First-principles data

VRuTe3 (space group R-3) was studied in PET-OMat-S (machine-learned potential) (remark: doubtful: the cell and its end members may not have kept one structure), where its excess enthalpy over a mechanical mixture of R-3 Ru2Te3 and R-3 V2Te3 equals -6.863 meV atom⁻¹.
Cs2Al2GeTeO9 (space group P21/m) was studied in HSE, where its net spin moment equals 0.0 μB/atom.
Within r²SCAN, KMnOsO6 (space group P312) is found to have a ΔE_hull of 70 meV atom⁻¹, an E_coh per atom of 4.79 eV per atom, a calculated density of 4.83 g/cm3 and a SOC-corrected formation energy of -1.542 eV per atom.
Within r²SCAN, Nb2CoRh5 (space group Amm2) is found to have a shortest Co–Rh distance of 2.67 angstrom, a closest Rh–Rh contact distance of 2.67 angstrom and a shortest Nb–Rh distance of 2.68 angstrom.